Computed values

| crystal | space group | method | conventional cell volume [Å³] | number of formula units Z |
|---|---|---|---|---|
| cadmium diphosphide | Pa-3 | PET-MAD-S 1.6 (machine-learned potential) | 257.9 | 4 |